{"compound": "La3AgSn2", "space_group": "Pnma", "method": "DFT (r2SCAN)", "closest Ag–Sn contact distance [angstrom]": 2.85, "closest La–Ag contact distance [angstrom]": 3.25, "closest La–Sn contact distance [angstrom]": 3.33}